Computed values

r2SCAN run on CrSiV2 (space group No. 40) finished: E_f = -0.44 eV atom⁻¹
r2SCAN run on Ba3Bi2O9Sc (space group No. 164) finished: ρλ along the worst axis = 160 ×10⁻¹⁶ Ω m²
r2SCAN+rVV10 run on B2C4Ca (space group No. 38) finished: mass per unit volume = 2.31 g/cc, decomposition energy ΔEd (compound minus competing phases) = -2 meV atom⁻¹, cohesive energy Ec = 6.84 eV atom⁻¹
r2SCAN run on AuCoFe2N (space group No. 123) finished: EFG tensor eigenvalue Vzz for Fe = 5.01 ×10²¹ V/m², iron electric field gradient (EFG) asymmetry parameter = 0.77, EFG tensor eigenvalue Vzz for Co = -1.37 ×10²¹ V/m², cobalt electric field gradient (EFG) asymmetry parameter = 0.00, unsigned quadrupole coupling constant (QCC) of Co = 13.9 MHz, Co NQR frequency ν_NQR (highest line) = 2.97 MHz
r2SCAN run on AgAlZr2 (space group No. 47) finished: intensity reflection coefficient at 450 nm = 49 %, intensity reflection coefficient at 550 nm = 53 %, intensity reflection coefficient at 633 nm = 55 %, intensity reflection coefficient at 650 nm = 55 %
r2SCAN+rVV10 run on ordered Sr0.5Ca0.5Se (space group No. 166), (10-17) slab, terminated by half a layer of Sr, with Se beneath finished: outward relaxation of surface Sr atoms relative to the slab center = -0.12 Å
r2SCAN run on ordered SrMg0.5Zn1.5Ge2 (space group No. 115) finished: plasma frequency ωp = 4.91 eV, Fermi-surface rms average of vF = 9.58 ×10⁵ m/s, ρ0 × λ = 22.1 ×10⁻¹⁶ Ω m², min. plasma freq. = 1.42 eV, maximum Drude plasma frequency = 5.92 eV, ρλ product along the best axis = 15.6 ×10⁻¹⁶ Ω m²
SevenNet-0 (machine-learned potential) run on In2O6PbSn (space group No. 148) finished: K0 = 82 GPa
HSE06 run on CuO5S2 (space group No. 15) finished: calculated direct band gap = 3.16 eV
PBEsol run on Zr2WVC4, (11-20) film, about 8 Å thick, with Ta for the outermost Zr (remark: doubtful: the cells may differ in a second way, such as a distortion that only some of them made, so their differences needn't come from the stated change) finished: WF = 4.22 eV
r2SCAN run on AgSr2 (space group No. 12) finished: L* = 84, CIELAB red-green coordinate a* = 1, CIELAB b* (+ yellow, − blue) = 4, CIELAB chroma C* = 4
HSE06 run on CoAgAl6 (space group R-3) finished: mean atomic volume = 18.4 Å^3/atom
r2SCAN run on Co2PdRh (space group No. 123) finished: mean interband ε″ (800–2500 nm) = 49
r2SCAN run on Mg4Pt2Y (space group No. 136) finished: G = 26.0 GPa, Young's modulus (Y) = 69.6 GPa, transverse contraction ratio = 0.34, mass per unit volume = 6.81 g/cc, incompressibility K = 71.9 GPa, universal anisotropy index A^U = 0.42
r2SCAN+rVV10 run on Cl2F5Ru (space group No. 2) finished: spin polarisation P(EF) = 69 %
r2SCAN with HSE06 band edges run on SrBi6O4(PO4)4 (space group P-1), Bi on Sr's site finished: trap level Et − Ev (+1/0) = 3.79 eV, trap depth Ec − Et (+1/0) = 1.15 eV
r2SCAN+rVV10 run on F-43m CdS(100) on I-42d CdSnP2(100), fit 2 finished: work of separation W_sep = 2.14 J/m^2, closest approach of atoms across the junction = 2.45 Å
r2SCAN run on Ca3.5Sr0.5IrO6 (space group R-3c), random alloy finished: energy of mixing = 14.1 meV atom⁻¹, interaction parameter Ω = 0.354 eV per shared site, net spin moment ms = 0.09 Bohr magnetons per atom, mass per unit volume = 5.49 g/cc, excess volume relative to Vegard's law = 0.1 %
HSE06 with spin–orbit coupling run on AuCdCsS2 (space group No. 67), conduction electrons finished: 600 K Seebeck coefficient when doped to 1e+18 carriers per cubic centimeter = -553 μV K⁻¹, 600 K Seebeck coefficient when doped to 1e+19 carriers per cubic centimeter = -356 μV K⁻¹, 600 K Seebeck coefficient when doped to 1e+20 carriers per cubic centimeter = -174 μV K⁻¹, 600 K Seebeck coefficient when doped to 1e+21 carriers per cubic centimeter = -51 μV K⁻¹
r2SCAN with spin–orbit coupling run on Br3NbSe (space group No. 13), positive charge carriers (holes) (remark: The undoped crystal's own electrons and holes change the coefficient by 10 μV/K or more up to 10¹⁹ per cm³ at 900 K, and the second set's often at heavier doping and lower temperature too. Those values hang on the gap, and on giving electrons and holes the same relaxation time. r2SCAN usually makes a gap too narrow. HSE06 gives these bands a gap of 1.68 eV) finished: 900 K Seebeck coefficient when doped to 1e+18 carriers per cubic centimeter = 54 μV K⁻¹, 900 K Seebeck coefficient when doped to 1e+19 carriers per cubic centimeter = 477 μV K⁻¹, 900 K Seebeck coefficient when doped to 1e+20 carriers per cubic centimeter = 321 μV K⁻¹, 900 K Seebeck coefficient when doped to 1e+21 carriers per cubic centimeter = 123 μV K⁻¹
r2SCAN+U+rVV10 run on AgCl6Co2Tl (space group No. 15) finished: unsigned quadrupole coupling constant (QCC) of Co = 5.78 MHz, Co NQR frequency ν_NQR (highest line) = 1.20 MHz
PET-OMat-S (machine-learned potential) run on MgCd3Zn3Se7 (space group R3m) finished: lowest Γ-point phonon frequency excluding acoustic modes (imaginary reported as negative) = 21.70 cm⁻¹, Tr(κL)/3 at 300 K = 4.555 W/m-K, κ_lat ⊥ c at 300 K = 4.756 W/m-K, κL along the c axis at 300 K = 4.154 W/m-K, directionally averaged lattice thermal conductivity at 300 K without isotope scattering = 4.666 W/m-K
r2SCAN run on Cu2Pt4Rh3 (space group No. 12) finished: real part of the dielectric function at 633 nm = -25, imaginary dielectric function ε2(633 nm) = 32
PBEsol run on In2MoO8Sb (space group No. 65), neutral O vacancy (V_O) (next to 1 Mo), 24-atom cell, μi = μi(pure element) (remark: not the ground state; doubtful) finished: defect formation energy = 3.87 eV